DFT results

With MACE-MPA-0 (machine-learned potential), we obtain for Ti2Na2O5 (C2/m, #12) a unit cell volume of 256.6 Å³ and a number of atoms in the cell of 18.

Calculations on AgCaSe2 (R-3m, #166) with r2SCAN yield a unit cell volume (hexagonal axes) of 618.2 Å³ and a number of atoms in the cell of 24.

With r2SCAN, we obtain for Al3PdCa3Ge2 (P-62m, #189) a unit cell volume (Z = 1) of 183.6 Å³ and a volume per atom of 20.40 Å³.

Calculations on Li (Im-3m) with vdW-DF-cx yield a unit cell volume of 42.24 Å³, a number of atoms in the cell of 2 and a volume per atom of 21.12 Å³.

Calculations on Cu2Al5 (C2/c) with r2SCAN yield a unit cell volume of 425.6 Å³, a number of formula units Z of 4 and a volume per atom of 15.20 Å³.

Calculations on AuAgK4As2 (C2/m, #12) with PET-MAD-S 1.6 (machine-learned potential) yield a unit cell volume (Z = 2) of 472.6 Å³.

With PBE, we obtain for VBO4 (I41/amd, #141) a unit cell volume (Z = 4) of 195.4 Å³.

With vdW-DF, we obtain for TiMgO3 (P4mm, #99) a unit cell volume (5 atoms) of 66.24 Å³.

With r2SCAN+rVV10, we obtain for Cu3Ag3Cs2Ge8Si6S24 (R3, #146) a unit cell volume (hexagonal axes, Z = 3) of 2996 Å³.

Calculations on ZnZr4Sc (Cmmm, #65) with HSE12s yield a unit cell volume (12 atoms) of 266.4 Å³.

With SevenNet-l3i5 (machine-learned potential), we obtain for AuAgCs3I (C2/c, #15) a unit cell volume of 1343 Å³ and a number of formula units Z of 4.

With r2SCAN, we obtain for NbZrBaSe5 (P-1, #2) a unit cell volume (Z = 8) of 1779 Å³ and a volume per atom of 27.79 Å³.

Calculations on chalcopyrite InCuSe2 with LDA yield a unit cell volume of 372.8 Å³, a number of formula units Z of 4 and a volume per atom of 23.30 Å³.

With r2SCANh, we obtain for SnCd2GeP4 (I-4, #82) a unit cell volume of 381.0 Å³ and a number of formula units Z of 2.

With PBEsol, we obtain for BiAuCsRb (Ama2, #40) a unit cell volume (16 atoms) of 646.6 Å³.

Calculations on MnBr3 (R3, #146) with r2SCAN+rVV10 yield a unit cell volume (hexagonal axes) of 650.4 Å³ and a number of atoms in the cell of 24.

Calculations on K2Sn2Se5S (P1) with r2SCAN yield a unit cell volume of 315.3 Å³ and a number of formula units Z of 1.

With r2SCAN, we obtain for In2PtLa8 (C2/m, #12) a unit cell volume (22 atoms) of 704.4 Å³ and a volume per atom of 32.02 Å³.

With PET-OMat-S (machine-learned potential), we obtain for ZnPd6Hf (P4/mmm, #123) a unit cell volume (8 atoms) of 124.7 Å³ and a volume per atom of 15.59 Å³.

Calculations on AuNb (P4/mmm, #123) with BEEF-vdW yield a unit cell volume (Z = 1) of 35.80 Å³.

With r2SCAN+U+rVV10, we obtain for V2K3Cl7 (I4/mmm, #139) a unit cell volume (Z = 2) of 610.3 Å³.

With PET-OMAD-S (machine-learned potential), we obtain for Ga4MoVTi (I-4m2, #119) a unit cell volume (14 atoms) of 209.1 Å³.

With HSE06, we obtain for TaCsCl6 (C2/m, #12) a unit cell volume (Z = 2) of 575.4 Å³ and a volume per atom of 35.96 Å³.

Calculations on ordered Mg0.5Hg0.5S (R-3m, #166) with PBEsol yield a unit cell volume (hexagonal axes, 12 atoms) of 286.2 Å³.

Calculations on Nb2Te9 (P-1, #2) with r2SCAN+rVV10 yield a unit cell volume (22 atoms) of 723.1 Å³ and a volume per atom of 32.87 Å³.

With PBEsol, we obtain for InSn (P63/mmc) a unit cell volume of 111.9 Å³ and a number of formula units Z of 2.

With SevenNet-0 (machine-learned potential), we obtain for Bi2Y2GdLa (C2/m, #12) a unit cell volume of 370.2 Å³, a number of atoms in the cell of 12 and a volume per atom of 30.85 Å³.

With r2SCAN+rVV10, we obtain for SnBaAg2S4 (I222, #23) a unit cell volume (Z = 2) of 395.7 Å³.

With r2SCAN+rVV10, we obtain for Be12MgC5N2 (P-3m1, #164) a unit cell volume (60 atoms) of 415.8 Å³.

With PBEsol, we obtain for In3Ir (P42/mnm, #136) a unit cell volume (16 atoms) of 356.2 Å³ and a volume per atom of 22.26 Å³.

With r2SCAN, we obtain for Cr3Ga (Pm-3n) a unit cell volume of 93.81 Å³ and a number of formula units Z of 2.

Calculations on Al7Ti (P2/m, #10) with TPSS yield a unit cell volume of 128.7 Å³ and a number of atoms in the cell of 8.